α-tungsten diphosphide | PET-OMat-S (machine-learned potential) | conventional cell volume: 179.0 Å³ | number of formula units Z: 4 | volume per atom: 14.92 Å³
Pd3P4S2 (P21/c) | HSE06+D3 | unit cell volume: 302.6 Å³ | number of formula units Z: 2